First-principles data

Crystal & Space group & Method & Result \\
\hline
VCrCa2O6 & C2/m, No. 12 & r2SCAN & unit cell volume (Z = 2) 214.0 Å³ \\
Os2CaB2 & Fddd, No. 70 & r2SCAN & unit cell volume 588.0 Å³; number of formula units Z 8 \\
α-Ti & P6_3/mmc, No. 194 & CHGNet 0.3.0 (machine-learned potential) & volume of the conventional unit cell (2 atoms) 34.87 Å³ \\
ZnAl2SnN4 & Pm & MACE-MPA-0+D3(BJ) (machine-learned potential) & unit-cell volume (8 atoms) 96.83 Å³ \\